{"compound": "cadmium zirconium sulfide CdZrS3", "space_group": "R-3c, no. 167", "method": "SCAN", "conventional cell volume (hexagonal axes) [Å³]": 673.6, "number of atoms in the cell": 30}
{"compound": "LaAu2ZnSi", "space_group": "I-4m2", "method": "r2SCAN", "volume of the conventional unit cell [Å³]": 203.3, "number of atoms in the cell": 10}